Calculated properties

Calculations on Bi2CaS4 [R-3m, No. 166] with r2SCAN+rVV10 yield a computed band gap of a free layer of 1.98 eV.

With rev-vdW-DF2, we obtain for BiSbSe6Si2 [R3, No. 146] a computed band gap of a free layer of 1.27 eV.

With rev-vdW-DF2, we obtain for Ac2BiI2 [R-3m, No. 166] a computed band gap of a free layer of 0.00 eV.